{"formula": "Ac₂ONBr", "sg": "I-4m2", "xc": "r2SCAN+rVV10", "distance to the next valence band [eV]": 1.13}
{"formula": "V₄MnCoO₁₂", "sg": "P1", "xc": "HSE06", "computed least direct gap [eV]": 2.80}
{"formula": "Ti₀.₈Ta₀.₂O₂.₁ gate dielectric on Si", "xc": "r2SCAN with hybrid band edges", "remark": "a learned potential made the glass; this method failed its lab check", "hole barrier [eV]": 3.406}
{"formula": "PdMgCa", "sg": "Pnma", "xc": "r2SCAN", "plasma frequency [eV]": 4.51, "rms Fermi velocity [×10⁵ m/s]": 6.57, "resistivity times mean free path [×10⁻¹⁶ Ω m²]": 16.9, "lowest plasma frequency [eV]": 4.13, "highest plasma frequency [eV]": 4.77, "resistivity times mean free path along best axis [×10⁻¹⁶ Ω m²]": 15.1}